Formula & Space group & Functional & Remark & Net magnetic moment [μB/formula unit] \\
\hline
barium cobalt zinc sulfide Ba$_{2}$CoZnS$_{4}$ & P4/mmm & r²SCAN & doubtful; another spin order may be lower & 2.04 \\
Cr14MoO24 & P-1 & r²SCAN+U & - & 0.00 \\
Sc$_{2}$Rh intermetallic & Fddd & r²SCAN & - & 0.32 \\
NaGdGe$_{30}$Te$_{24}$Se$_{8}$ & R3m & r²SCAN+rVV10 & the magnetic order is undecided & 7.00 \\
PbDy2Te4 & P2/m & HSE06 & 4f moments left out & 0.00 \\
Nb2ZrTiO8 & Pmm2 & PBE & - & 0.46 \\
TiVP2S6 & C2 & PBE+D3(BJ) & doubtful; another spin order may be lower & 1.0 \\
ReMn$_{6}$N$_{2}$H$_{7}$ & Fm$\bar{3}$m & r²SCAN+rVV10 & - & 0.00 \\
lanthanum cobalt hafnium oxide La$_{2}$CoHfO$_{6}$ & Fm$\bar{3}$m & r²SCAN & not the ground state & 3.0 \\
lanthanum iron gallium boride LaFe$_{9}$Ga$_{4}$B & I4/mcm & PBE & another spin order may be lower & 16.53 \\
CoMn3Te4 & P-42m & r²SCAN+rVV10 & the magnetic order is undecided & 0.00 \\
B2 ScPd & - & r²SCAN & - & 0.00 \\